crystal  symmetry  method  result
Zr₄Ru₃Pd  Pmmm  r²SCAN  average net Bader charge per Zr atom 1.54 e; average net Bader charge per Ru atom -1.58 e; average net Bader charge per Pd atom -1.40 e
Fr₄CdNi₃F₁₂  R-3m  r2SCAN+U  average net Bader charge per Fr atom 0.94 e; average net Bader charge per Cd atom 1.51 e; average net Bader charge per Ni atom 1.46 e; average net Bader charge per F atom -0.81 e
Ba3CaPt  P41  r²SCAN  average net Bader charge per Ba atom 0.80 e; average net Bader charge per Ca atom -0.15 e; average net Bader charge per Pt atom -2.24 e
BaSrPdCu  R3m  r2SCAN+rVV10  average net Bader charge per Ba atom 0.94 e; average net Bader charge per Sr atom 0.83 e; average net Bader charge per Pd atom -1.22 e; average net Bader charge per Cu atom -0.55 e
TiIr4Zn2Ga  P4/mmm  r²SCAN  average net Bader charge per Ti atom 1.64 e; average net Bader charge per Ir atom -0.91 e; average net Bader charge per Zn atom 0.58 e; average net Bader charge per Ga atom 0.84 e
CaNi₃(P₂O₇)₂  P2₁/c  r2SCAN+U  average net Bader charge per Ca atom 1.70 e; average net Bader charge per Ni atom 1.43 e; average net Bader charge per P atom 3.88 e; average net Bader charge per O atom -1.54 e
Mg₆Ni  P-1  r²SCAN  average net Bader charge per Mg atom 0.85 e; average net Bader charge per Ni atom -5.11 e
Hg₂(HF₂)F₄  C2/m  r²SCAN  average net Bader charge per Hg atom 1.53 e; average net Bader charge per H atom 0.74 e; average net Bader charge per F atom -0.63 e